Q: What does r2SCAN+rVV10 give for C24H12B2N4S4 (P-1, #2)?
A: The VB1–VB2 splitting is 0.12 eV.

Task: estimate the DFT (r2SCAN) result for quartz-type BPO4 (P3121).
Answer: VB1–VB2 splitting 0.03 eV